Calculated properties

Y-Au-Zn compound YAu9Zn3 (C2/m) | r²SCAN | average volume per atom 17.8 Å³ per atom
PtSnSeS2 (C2/m), biaxial ε∥ = -0.75%, (010) plane | optB88-vdW | average volume per atom 25.2 Å³ per atom
calcium nickel aluminum germanide Ca2NiAl4Ge2 (I4/mmm) | r²SCAN | average volume per atom 18.9 Å³ per atom
C14H19NO (C2) | r2SCAN+rVV10 | average volume per atom 8.4 Å³ per atom
ScNbCN (P-6m2) | PET-MAD-S 1.6 (machine-learned potential) | average volume per atom 11.3 Å³ per atom
titanium cobalt silicide TiCoSi (P-62m) | r²SCAN | average volume per atom 12.8 Å³ per atom
Ga3AlN2P2 (R3m) | PET-OMat-S (machine-learned potential) | average volume per atom 16.0 Å³ per atom
Rb4CuAu3O8 (Cm), at 2 GPa | PET-OMAD-S (machine-learned potential) | average volume per atom 19.3 Å³ per atom